Computed values

HSE06+D3(BJ) predicts that C5H11NO2 (P21/c) has a unit cell volume (76 atoms) of 651.4 Å³.
r2SCAN+rVV10 predicts that CsTaS3 (Cmc21) has a volume of the conventional unit cell (20 atoms) of 557.8 Å³ and a volume per atom of 27.89 Å³.
DFT (PBEsol) predicts that TaZrTi2O8 (P422) has a unit-cell volume of 122.0 Å³ and a number of formula units Z of 1.
r2SCAN meta-GGA predicts that Sr2Pd7In12 (P-6) has a volume of the unit cell of 453.8 Å³ and a number of atoms in the cell of 21.